DFT results

| crystal | space group | functional | result |
|---|---|---|---|
| aluminum nitride (AlN) | F-43m | SevenNet-l3i5 (machine-learned potential) | unit cell volume 85.26 Å³; number of atoms in the cell 8 |
| SrZrAs2O8 | C2/m | HSE06 | volume of the conventional unit cell (24 atoms) 365.9 Å³ |
| TiWO5 | Pmn21 | PBE | volume of the conventional unit cell (14 atoms) 189.7 Å³; volume per atom 13.55 Å³ |
| Nd2W2O9 | P21/c | r²SCAN | unit cell volume 669.2 Å³; number of formula units Z 4 |
| Zr6Al4N3 | Cmcm | r²SCAN | volume of the unit cell (Z = 12) 2441 Å³ |
| Sc2Sn3Br12 | R3c | r2SCAN+rVV10 | unit cell volume (hexagonal axes) 6106 Å³; number of formula units Z 12 |
| Ni4Cu | C2/m | EAM (force field) | cell volume (Z = 2) 110.7 Å³ |
| GaAsSe | Pnma | r²SCAN | conventional cell volume 311.5 Å³; number of atoms in the cell 12 |
| CaNi3Al2 | P6/mmm | r²SCAN | unit cell volume 89.31 Å³; number of formula units Z 1 |
| D019 MoCo3 | - | PET-OMat-S (machine-learned potential) | unit-cell volume 91.49 Å³; number of atoms in the cell 8 |
| sphalerite-type cadmium selenide | - | vdW-DF3-opt2 | cell volume V (Z = 4) 230.6 Å³ |
| CuTa3O8 | Ibam | r2SCANh | volume of the conventional unit cell (48 atoms) 530.9 Å³ |
| V4Co5 | I4/mmm | PBEsol | unit cell volume (18 atoms) 200.2 Å³ |
| Sr2ZrTiO6 | P4/mmm | PBE | unit cell volume (10 atoms) 133.6 Å³ |
| Na2ZnSiSe4 | P4/nbm | r2SCAN+rVV10 | unit cell volume 355.8 Å³; number of atoms in the cell 16 |
| LiVTe2 | C2/m | r²SCAN | cell volume 187.8 Å³; number of formula units Z 2 |
| InAlN2 | P3m1 | CHGNet 0.3.0+D3(BJ) (machine-learned potential) | cell volume (4 atoms) 51.98 Å³ |
| Ga4AlBAs6 | P3m1 | vdW-DF2 | unit cell volume 287.2 Å³; number of atoms in the cell 12 |
| W2IrPt | Cmmm | r²SCAN | unit-cell volume 121.0 Å³; number of atoms in the cell 8; volume per atom 15.13 Å³ |
| Fe2NbIn | P4/mmm | r²SCAN | cell volume (4 atoms) 61.44 Å³ |
| Sc4InAl | P-6m2 | PET-MAD-S 1.6 (machine-learned potential) | unit cell volume 133.3 Å³; number of atoms in the cell 6 |
| Er2Pt | Pnma | r²SCAN | conventional cell volume (12 atoms) 287.3 Å³ |
| Sr2ThTe4 | I-42d | r2SCAN+rVV10 | unit-cell volume (28 atoms) 922.0 Å³ |
| IGZO (InGaZnO4) | R3m | PBEsol | unit cell volume (hexagonal axes) 245.9 Å³; number of formula units Z 3; volume per atom 11.71 Å³ |